La₄NiZn [P2₁/m] by DFT (r2SCAN) → energy above hull 56 meV/atom, cohesive energy 3.81 eV/atom, states at Fermi level 1.00 per eV per atom, unenhanced Sommerfeld coefficient 14.16 mJ/(mol K²), density 6.27 g/cm³